Computed values

r2SCAN meta-GGA gives Pt2CuSn (space group Pmmn) an energy above hull of 55 meV/atom, a cohesive energy of 4.98 eV/atom, a states at Fermi level of 0.29 per eV per atom, an unenhanced Sommerfeld coefficient of 2.72 mJ/(mol K²), a density of 15.25 g/cm³ and a formation energy with spin-orbit coupling of -0.310 eV/atom.
PET-OMAD-S (machine-learned potential) predicts that B5N3As2 (space group Imm2) has a lowest optical phonon at the zone centre (negative if imaginary) of 178.0 cm⁻¹, a mean linear thermal expansion coefficient at 300 K of 4.834 10⁻⁶/K, a mean Grüneisen parameter at 300 K of 1.211, a heat capacity at constant pressure at 300 K of 135.2 J/(mol K) and an entropy at 298.15 K of 93.07 J/(mol K).
r2SCAN meta-GGA predicts that Ho1 P1 S4 (space group I4_1/acd) has a vibrational entropy (50 K) of 19.2 J/(mol K), a vibrational entropy (100 K) of 57.6 J/(mol K), a vibrational entropy (200 K) of 123.0 J/(mol K), a vibrational entropy (298 K) of 171.0 J/(mol K), a vibrational entropy (600 K) of 267.0 J/(mol K) and a vibrational entropy (1000 K) of 341.4 J/(mol K).
PBEsol+DMFT predicts that Zr2VSi2 (space group P4/mbm) has an electronic heat capacity coefficient γ of 8.340 mJ/(mol K²).
r2SCAN meta-GGA predicts that a-Ni-Mo (45 at.% Mo, balance Ni) (remark: a learned potential made the glass) has a states at Fermi level of 0.95 per eV per atom and a bare Sommerfeld coefficient of 2.6 ×10⁻⁴ k_B/K per atom.
r2SCAN, harmonic, at constant volume gives Pd2 Sr1 Tl2 (space group Pnma) a harmonic heat capacity at 298 K by r2SCAN of 122.5 J/(mol K).
r2SCAN meta-GGA gives Pt3 Y7 (space group P6_3mc) an energy above hull of 15 meV/atom, a cohesive energy of 5.47 eV/atom, a states at Fermi level of 1.13 per eV per atom, an unenhanced Sommerfeld coefficient of 26.6 mJ/(mol K²), a density of 7.44 g/cm³ and a formation energy with spin-orbit coupling of -0.879 eV/atom.
r2SCAN meta-GGA predicts that B2 Nb1 O6 Tl1 (space group Pna2_1) has an isochoric heat capacity (50 K) of 45 J/(mol K), an isochoric heat capacity (100 K) of 82 J/(mol K), an isochoric heat capacity (200 K) of 131 J/(mol K), an isochoric heat capacity (298 K) of 162 J/(mol K), an isochoric heat capacity (600 K) of 211 J/(mol K) and an isochoric heat capacity (1000 K) of 233 J/(mol K).